DFT results

With PBE, we obtain for Sr2GaSbO6 (Fm-3m) a volume of the conventional unit cell (Z = 4) of 521.6 Å³.
With MACE-MPA-0 (machine-learned potential), we obtain for Mg2Zn3S5 (R3m) a volume of the conventional unit cell (hexagonal axes) of 642.6 Å³ and a number of formula units Z of 3.
With PBE, we obtain for GaTeCl (Pnnm) a volume of the conventional unit cell of 397.4 Å³, a number of formula units Z of 4 and a volume per atom of 33.12 Å³.
Calculations on Sc2Ir (Pnma) with r²SCAN yield a volume of the conventional unit cell of 239.3 Å³ and a number of atoms in the cell of 12.
With LDA, we obtain for CaLaAuNi (Amm2) a volume of the conventional unit cell (Z = 2) of 181.5 Å³ and a volume per atom of 22.69 Å³.
With LDA, we obtain for ReWS3Se (P3m1) a volume of the conventional unit cell of 104.9 Å³, a number of atoms in the cell of 6 and a volume per atom of 17.49 Å³.
With r²SCAN, we obtain for GdGaO3 (C2/m) a volume of the conventional unit cell (Z = 4) of 255.4 Å³ and a volume per atom of 12.77 Å³.
Calculations on WMoN2 (P-6m2) with PBE yield a volume of the conventional unit cell of 81.18 Å³ and a number of atoms in the cell of 8.
Calculations on HfSn4S4Se6 (P3m1) with SevenNet-0+D3(BJ) (machine-learned potential) yield a volume of the conventional unit cell (15 atoms) of 357.2 Å³.
Calculations on NaAgF2 (P63/mmc) with PBEsol yield a volume of the conventional unit cell (Z = 2) of 105.2 Å³.
With r2SCAN+D3(BJ), we obtain for Ga2SeS (P1) a volume of the conventional unit cell (12 atoms) of 277.6 Å³.
With r2SCAN+U, we obtain for Tm3Ni2TaO9 (P21/c) a volume of the conventional unit cell of 674.4 Å³ and a number of atoms in the cell of 60.
With r2SCAN+D3(BJ), we obtain for MoVS4 (P2/m) a volume of the conventional unit cell of 103.9 Å³ and a number of formula units Z of 1.
With PBEsol, we obtain for IrNiGeSi (Pmn21) a volume of the conventional unit cell of 110.0 Å³ and a number of atoms in the cell of 8.
With PET-OMat-S (machine-learned potential), we obtain for Fe2In3 (P-3m1) a volume of the conventional unit cell of 97.21 Å³ and a number of atoms in the cell of 5.
Calculations on RbTlIn2Cl4 (P2/m) with vdW-DF2 yield a volume of the conventional unit cell of 291.6 Å³ and a number of atoms in the cell of 8.
Calculations on MgHg2S3 (Cmc21) with LDA yield a volume of the conventional unit cell (24 atoms) of 570.4 Å³ and a volume per atom of 23.77 Å³.
Calculations on AlB2N3 (P-3m1) with r2SCAN+D3(BJ) yield a volume of the conventional unit cell of 132.3 Å³ and a number of formula units Z of 2.
Calculations on CrMo2SiN2 (P4mm) with PBEsol yield a volume of the conventional unit cell of 64.53 Å³ and a number of formula units Z of 1.
With PBE, we obtain for RuIr4Co3 (P2) (remark: doubtful) a volume of the conventional unit cell (Z = 1) of 105.8 Å³.
Calculations on TaON (P213) with r²SCAN yield a volume of the conventional unit cell (12 atoms) of 131.6 Å³.
Calculations on KBaSb (P-62m) with r2SCAN+rVV10 yield a volume of the conventional unit cell of 361.3 Å³ and a number of formula units Z of 3.
With r2SCAN+rVV10, we obtain for Sc3AlB5 (P-62m) a volume of the conventional unit cell of 102.9 Å³ and a number of formula units Z of 1.
Calculations on Ca2Zn3Si (R-3m) with PET-OMAD-S (machine-learned potential) yield a volume of the conventional unit cell (hexagonal axes, 18 atoms) of 332.8 Å³ and a volume per atom of 18.49 Å³.